Simulation summary

formula  space group  functional  result
LaRhGa  P4/nmm  r2SCAN meta-GGA  mean Bader charge on lanthanum atoms 1.30 e; mean Bader charge on rhodium atoms -0.91 e; mean Bader charge on gallium atoms -0.39 e
C12H12Br2CdN4O6  Fdd2  r²SCAN+rVV10  mean Bader charge on cadmium atoms 1.19 e; mean Bader charge on carbon atoms 0.20 e; mean Bader charge on oxygen atoms -0.53 e; mean Bader charge on nitrogen atoms -0.17 e; mean Bader charge on hydrogen atoms 0.12 e; mean Bader charge on bromine atoms -0.60 e